- AuZnGa in F-43m, #216: r2SCAN electrons per atom (filled shells, Ga 4p) 2.6, band centre from the Fermi level (filled shells, Ga 4p) -3.38 eV
- YNi8Si3 in C2/c, #15: r2SCAN electrons per atom (filled shells, Y 4d) 2.2, band centre from the Fermi level (filled shells, Y 4d) -3.06 eV, electrons per atom (filled shells, Ni 3d) 8.9, band centre from the Fermi level (filled shells, Ni 3d) -2.17 eV, electrons per atom (filled shells, Si 3p) 3.1, band centre from the Fermi level (filled shells, Si 3p) -4.64 eV
- CuPt-type PdAg: r2SCAN electrons per atom (filled shells, Pd 4d) 9.4, band centre from the Fermi level (filled shells, Pd 4d) -2.12 eV, electrons per atom (filled shells, Ag 4d) 9.9, band centre from the Fermi level (filled shells, Ag 4d) -4.41 eV
- AsTe2 in P-3m1: r²SCAN+rVV10 electrons per atom (filled shells, Te 5p) 4.0, band centre from the Fermi level (filled shells, Te 5p) -3.18 eV
- LaY3Ag4 in P4/mmm, #123: r2SCAN electrons per atom (filled shells, Ag 4d) 9.7, band centre from the Fermi level (filled shells, Ag 4d) -5.18 eV
- Sr4CaSi3 in I4/mcm, #140: r2SCAN electrons per atom (filled shells, Si 3p) 4.1, band centre from the Fermi level (filled shells, Si 3p) -1.14 eV
- double perovskite Ca2FeWO6: r²SCAN+U electrons per atom (filled shells, Fe 3d) 6.1, band centre from the valence band top (filled shells, Fe 3d) -3.51 eV, electrons per atom (filled shells, W 5d) 3.0, band centre from the valence band top (filled shells, W 5d) -5.97 eV, electrons per atom (filled shells, O 2p) 5.1, band centre from the valence band top (filled shells, O 2p) -4.02 eV
- Pb2GeF8 in C2/m, #12: r2SCAN electrons per atom (filled shells, Pb 6s) 1.9, band centre from the valence band top (filled shells, Pb 6s) -3.97 eV, electrons per atom (filled shells, Pb 6p) 0.6, band centre from the valence band top (filled shells, Pb 6p) -3.19 eV, electrons per atom (filled shells, Ge 4s) 0.5, band centre from the valence band top (filled shells, Ge 4s) -7.97 eV
- Sr6Ag2O in P21/c, #14: r2SCAN electrons per atom (filled shells, Ag 4d) 9.9, band centre from the Fermi level (filled shells, Ag 4d) -5.03 eV, electrons per atom (filled shells, O 2p) 5.4, band centre from the Fermi level (filled shells, O 2p) -4.32 eV
- CaAg(SeO4)2 in C2/m, #12: r2SCAN electrons per atom (filled shells, Ag 4d) 9.4, band centre from the valence band top (filled shells, Ag 4d) -2.55 eV, electrons per atom (filled shells, Se 4p) 1.4, band centre from the valence band top (filled shells, Se 4p) -5.85 eV, electrons per atom (filled shells, O 2p) 4.9, band centre from the valence band top (filled shells, O 2p) -2.80 eV
- Ag2BiZnF8 in P2/m, #10: r2SCAN electrons per atom (filled shells, Zn 3d) 10, band centre from the valence band top (filled shells, Zn 3d) -4.16 eV, electrons per atom (filled shells, F 2p) 5.7, band centre from the valence band top (filled shells, F 2p) -3.79 eV
- Ba2SiP4-oP56: r²SCAN+rVV10 electrons per atom (filled shells, Ba 5p) 6.0, band centre from the valence band top (filled shells, Ba 5p) -13.26 eV, electrons per atom (filled shells, Si 3p) 2.5, electrons per atom (filled shells, P 3p) 4.1, band centre from the valence band top (filled shells, P 3p) -2.77 eV
- C15H14N4O in P21: r²SCAN+rVV10 electrons per atom (filled shells, C 2p) 2.7, band centre from the valence band top (filled shells, C 2p) -5.34 eV, electrons per atom (filled shells, H 1s) 0.7, band centre from the valence band top (filled shells, H 1s) -6.54 eV, electrons per atom (filled shells, O 2p) 4.1, band centre from the valence band top (filled shells, O 2p) -4.99 eV
- Gd2MnCrO6 in P21/c, #14: r²SCAN+U electrons per atom (filled shells, Mn 3d) 4.9, band centre from the valence band top (filled shells, Mn 3d) -4.17 eV, electrons per atom (filled shells, O 2p) 5.0, band centre from the valence band top (filled shells, O 2p) -3.64 eV
- RbCuSb2Cl8 in P-1, #2: r²SCAN+rVV10 electrons per atom (filled shells, Rb 4p) 6.0, band centre from the valence band top (filled shells, Rb 4p) -10.30 eV, electrons per atom (filled shells, Cu 3d) 9.8, band centre from the valence band top (filled shells, Cu 3d) -0.37 eV, electrons per atom (filled shells, Sb 5s) 1.9, band centre from the valence band top (filled shells, Sb 5s) -8.46 eV
- La2MnRh4Ge3 in P-4m2: r2SCAN electrons per atom (filled shells, Rh 4d) 8.4, band centre from the Fermi level (filled shells, Rh 4d) -2.74 eV, electrons per atom (filled shells, Ge 4s) 1.4, band centre from the Fermi level (filled shells, Ge 4s) -9.18 eV, electrons per atom (filled shells, Ge 4p) 2.8, band centre from the Fermi level (filled shells, Ge 4p) -3.41 eV
- BaNi4P2 in R-3m: r2SCAN electrons per atom (filled shells, Ba 5p) 6.0, band centre from the Fermi level (filled shells, Ba 5p) -13.68 eV, electrons per atom (filled shells, Ni 3d) 8.9, band centre from the Fermi level (filled shells, Ni 3d) -2.12 eV, electrons per atom (filled shells, P 3p) 4.1, band centre from the Fermi level (filled shells, P 3p) -4.57 eV
- Ag2HgSCl2 in Cmc21, #36: r²SCAN+rVV10 electrons per atom (filled shells, Ag 4d) 9.9, band centre from the valence band top (filled shells, Ag 4d) -2.40 eV, electrons per atom (filled shells, Hg 5d) 9.9, band centre from the valence band top (filled shells, Hg 5d) -6.78 eV, electrons per atom (filled shells, S 3p) 4.8, band centre from the valence band top (filled shells, S 3p) -3.21 eV
- Ba3GaO5 in I4/mcm, #140: r2SCAN electrons per atom (filled shells, Ba 5p) 5.9, band centre from the Fermi level (filled shells, Ba 5p) -10.53 eV, electrons per atom (filled shells, Ga 4s) 0.5, band centre from the Fermi level (filled shells, Ga 4s) -4.40 eV, electrons per atom (filled shells, Ga 4p) 0.8, band centre from the Fermi level (filled shells, Ga 4p) -2.36 eV
- K3Mg2SbO6 in C2/m: r2SCAN electrons per atom (filled shells, K 3p) 5.9, band centre from the valence band top (filled shells, K 3p) -12.28 eV, electrons per atom (filled shells, Sb 5s) 0.7, band centre from the valence band top (filled shells, Sb 5s) -6.81 eV, electrons per atom (filled shells, Sb 5p) 1.1, band centre from the valence band top (filled shells, Sb 5p) -3.56 eV
- NaAlNpO5 in C2/c, #15: r²SCAN+U electrons per atom (filled shells, Al 3p) 0.6, band centre from the valence band top (filled shells, Al 3p) -2.96 eV, electrons per atom (filled shells, Np 6d) 1.7, band centre from the valence band top (filled shells, Np 6d) -3.11 eV, electrons per atom (filled shells, Np 5f) 3.5, band centre from the valence band top (filled shells, Np 5f) -1.33 eV
- Cs2RbIrBr6 in Fm-3m: r²SCAN+rVV10 electrons per atom (filled shells, Cs 5p) 6.0, band centre from the valence band top (filled shells, Cs 5p) -7.63 eV, electrons per atom (filled shells, Rb 4p) 6.0, band centre from the valence band top (filled shells, Rb 4p) -10.40 eV, electrons per atom (filled shells, Ir 5d) 7.6, band centre from the valence band top (filled shells, Ir 5d) -1.99 eV
- Sc2FeGe2 in C2/m, #12: r2SCAN electrons per atom (filled shells, Ge 4p) 3.3, band centre from the Fermi level (filled shells, Ge 4p) -3.16 eV
- Sr3Sc2Bi4 in C2/m, #12: r²SCAN+rVV10 electrons per atom (filled shells, Sc 3d) 1.7, band centre from the valence band top (filled shells, Sc 3d) -1.46 eV, electrons per atom (filled shells, Bi 6s) 1.8, band centre from the valence band top (filled shells, Bi 6s) -10.18 eV, electrons per atom (filled shells, Bi 6p) 4.5, band centre from the valence band top (filled shells, Bi 6p) -1.59 eV
- Sr2Pd3P3 in Immm, #71: r2SCAN electrons per atom (filled shells, Pd 4d) 9.3, band centre from the Fermi level (filled shells, Pd 4d) -3.24 eV, electrons per atom (filled shells, P 3p) 4.0, band centre from the Fermi level (filled shells, P 3p) -3.71 eV
- Nb2GeC MAX phase in P63/mmc: r2SCAN electrons per atom (filled shells, C 2p) 3.2, band centre from the Fermi level (filled shells, C 2p) -4.64 eV
- La4ON3 in Pm-3m, #221: r2SCAN electrons per atom (filled shells, N 2p) 4.0, band centre from the Fermi level (filled shells, N 2p) -2.48 eV
- C8H9NS in P21/c, #14: r²SCAN+rVV10 electrons per atom (filled shells, C 2p) 2.8, band centre from the valence band top (filled shells, C 2p) -4.84 eV, electrons per atom (filled shells, H 1s) 0.6, band centre from the valence band top (filled shells, H 1s) -5.84 eV, electrons per atom (filled shells, N 2p) 3.9, band centre from the valence band top (filled shells, N 2p) -6.46 eV
- LiAcAgGe2 in I-4m2: r2SCAN electrons per atom (filled shells, Ac 6d) 2.2, band centre from the Fermi level (filled shells, Ac 6d) -2.72 eV, electrons per atom (filled shells, Ac 5f) 0.4, band centre from the Fermi level (filled shells, Ac 5f) -3.21 eV, electrons per atom (filled shells, Ag 4d) 9.7, band centre from the Fermi level (filled shells, Ag 4d) -5.17 eV
- CsAg2IrCl8 in P-1, #2: r²SCAN+rVV10 electrons per atom (filled shells, Cs 5p) 6.0, band centre from the Fermi level (filled shells, Cs 5p) -6.88 eV, electrons per atom (filled shells, Ag 4d) 9.7, band centre from the Fermi level (filled shells, Ag 4d) -2.97 eV, electrons per atom (filled shells, Ir 5d) 7.2, band centre from the Fermi level (filled shells, Ir 5d) -2.94 eV
- Ba3Sb2 in R-3c: r²SCAN+rVV10 electrons per atom (filled shells, Ba 5p) 6.0, band centre from the valence band top (filled shells, Ba 5p) -13.27 eV, electrons per atom (filled shells, Sb 5s) 1.8, band centre from the valence band top (filled shells, Sb 5s) -7.40 eV, electrons per atom (filled shells, Sb 5p) 5.0, band centre from the valence band top (filled shells, Sb 5p) -0.57 eV
- C16H8N6 in P21/c: r²SCAN+rVV10 electrons per atom (filled shells, C 2p) 2.7, band centre from the valence band top (filled shells, C 2p) -5.14 eV, electrons per atom (filled shells, H 1s) 0.7, band centre from the valence band top (filled shells, H 1s) -6.04 eV, electrons per atom (filled shells, N 2p) 3.2, band centre from the valence band top (filled shells, N 2p) -3.98 eV